Computed values

| Compound | Space group | Theory | Shortest Ir–Ga distance [Å] | Shortest Ru–Ga distance [Å] | Shortest Y–Ru distance [Å] |
|---|---|---|---|---|---|
| Y2RuIr3Ga4 | P-4m2 | r2SCAN | 2.43 | 2.46 | 3.09 |